Calculated properties

open-framework Si (Si24) / SCC-DFTB (tight binding) / volume of the conventional unit cell: 527.7 Å³ / number of atoms in the cell: 24
Ti3Ni2Zn (space group Fd-3m) / DFT (r2SCAN) / conventional cell volume: 1350 Å³ / number of atoms in the cell: 96
TiO2 (space group Fd-3m) / PET-OMAD-S+D3(BJ) (machine-learned potential) / cell volume (24 atoms): 574.0 Å³ / volume per atom: 23.91 Å³
CuPt-ordered In2AsSb (space group R3m) / PET-OMAD-S (machine-learned potential) / unit cell volume (hexagonal axes): 376.7 Å³ / number of formula units Z: 3
GdBi3O6 (space group P2/c) / r2SCAN+rVV10 / unit cell volume: 344.0 Å³ / number of formula units Z: 2
MoRh (space group Pmma) / HSEsol / cell volume: 167.5 Å³ / number of formula units Z: 6
ZrTiS4 (space group P-3m1) / DFT-LDA / conventional cell volume: 114.5 Å³ / number of formula units Z: 1
MgIn2HfO6 (space group R3) / r2SCAN+D3(BJ) / cell volume V (hexagonal axes): 359.3 Å³ / number of atoms in the cell: 30 / volume per atom: 11.98 Å³
Nb4GaC3 (space group P63/mmc) / PET-MAD-S 1.6 (machine-learned potential) / unit cell volume (Z = 2): 207.8 Å³
Li2PtGe3 (space group P63/mmc) / DFT (r2SCAN) / unit cell volume (12 atoms): 198.5 Å³ / volume per atom: 16.54 Å³
HfTiZr2S8 (space group C2/m) / DFT (PBE) / conventional cell volume: 546.5 Å³ / number of atoms in the cell: 24
Sb4AlP2As3 (space group I-4m2) / DFT (r2SCAN) / unit cell volume: 562.9 Å³ / number of atoms in the cell: 20
NaMnSb (space group P4/nmm) / CHGNet 0.3.0 (machine-learned potential) / volume of the unit cell: 145.4 Å³ / number of formula units Z: 2
L12 FeNi3 (space group Pm-3m) / LAK / unit cell volume: 46.24 Å³ / number of atoms in the cell: 4
NaCuH2O2 (space group C2) / DFT-LDA / unit cell volume (12 atoms): 101.6 Å³
Mg2Ir (space group I4/mmm) / DFT (r2SCAN) / unit cell volume: 98.94 Å³ / number of atoms in the cell: 6
SrAl2HfO6 (space group P4/mmm) / DFT (PBE) / unit cell volume: 102.5 Å³ / number of atoms in the cell: 10
Sn2Pb2Si4C5Ge3 (space group Pm) / MACE-MPA-0 (machine-learned potential) / cell volume: 283.7 Å³ / number of atoms in the cell: 16 / volume per atom: 17.73 Å³
α-RbN3 / DFT (PBEsol) / conventional cell volume: 293.2 Å³ / number of atoms in the cell: 16 / volume per atom: 18.32 Å³
NaSi5BO12 (space group P21) / r2SCAN+rVV10 / unit cell volume: 568.5 Å³ / number of atoms in the cell: 38
KAlF4 (space group I-4m2) / SevenNet-l3i5+D3(BJ) (machine-learned potential) / volume of the conventional unit cell (Z = 2): 187.1 Å³
CoAu2AgIn (space group P3m1) / DFT (PBEsol) / unit-cell volume (5 atoms): 89.66 Å³ / volume per atom: 17.93 Å³
LiCrGeO4 (space group P2/m) / r2SCAN+U / cell volume (7 atoms): 62.02 Å³
HfScB4 (space group Pmmm) / DFT (PBE) / unit cell volume: 59.89 Å³ / number of formula units Z: 1
double perovskite La2NiTiO6 / r2SCAN+U / unit cell volume (20 atoms): 243.6 Å³
NiCo2Ge2 (space group P-6m2) / r2SCAN+rVV10 (remark: not the ground state) / unit-cell volume (5 atoms): 63.51 Å³ / volume per atom: 12.70 Å³
Ga4YInAl4N10 (space group Pm) / SevenNet-0 (machine-learned potential) / unit cell volume: 200.2 Å³ / number of atoms in the cell: 20
CdMgW2O8 (space group P2) / PET-OMat-S (machine-learned potential) / unit cell volume: 148.6 Å³ / number of atoms in the cell: 12 / volume per atom: 12.38 Å³
CuGaSeTe (space group I212121) / DFT (PBEsol) / cell volume V (16 atoms): 385.0 Å³
Sn2VO3(BO3) (space group Pc) / r2SCAN+rVV10 / unit cell volume (Z = 4): 466.4 Å³
Hf2TaNbSiGe (space group C2/c) / HISS / unit cell volume: 428.7 Å³ / number of atoms in the cell: 24 / volume per atom: 17.86 Å³
Y6InS4 (space group Cmcm) / DFT (r2SCAN) / unit cell volume (Z = 4): 1038 Å³ / volume per atom: 23.60 Å³